DFT results

Within r2SCAN, CuLi2Sb in F-43m, #216 is found to have a Fröhlich α (electrons) of 0.336, an e⁻ polaron binding energy of 11 meV, an e⁻ polaron eff. mass of 0.48 m0, a Fröhlich coupling constant α for holes of 0.257, a polaronic binding energy of a hole of 8.2 meV and a polaronic hole mass of 0.24 m0. Within r2SCAN+U, TiMnSr3O7 in I4mm, #107 (600 K) is found to have a cutoff frequency for 50% of the phonon heat transport in 100 nm grains of 118 cm^-1 and a cutoff frequency for 90% of the phonon heat transport in 100 nm grains of 394 cm^-1. Within HSE06, ZnCd3O8 in R-3 is found to have an electron band mass of 1.87 m0. A neutral Sn vacancy in SrSn3 in R-3m (site 18h at 0.16 0.84 0.05, Sn-rich) was studied in r2SCAN, where its E_f equals 0.4 eV. Within r2SCAN+rVV10, IrBaAs in P213, #198 (remark: metallic, and in good metals electrons carry most of the heat) is found to have a ratio of bulk modulus to shear modulus of 3.23, a longitudinal sound velocity vL of 3.77 km/s, a transverse sound velocity of 1.76 km/s, a Debye-averaged speed of sound of 1.99 km/s, a Debye temperature TD of 203 K and a minimum lattice thermal conductivity κ_min of 0.48 W/m·K. Within r2SCAN+U, Cu3CeRb2F12 in R-3m, #166 is found to have a saturation magnetization of 0.041 T. Interstitial H in Zn2WO4 in C2/c was studied in r2SCAN with HSE06 band edges, where its (1+/1-) charge transition level above the VBM equals 1.27 eV and its (1+/1-) charge transition level below the CBM equals 0.60 eV. Within r2SCAN, AlNb8 in Fmmm, #69 is found to have a Vzz(Al) of 0.39 ×10²¹ V/m², an asymmetry parameter η of the Al EFG tensor of 0.61, a magnitude of the Al quadrupole coupling constant of 1.40 MHz and an Al NQR frequency ν_NQR (highest line) of 0.394 MHz.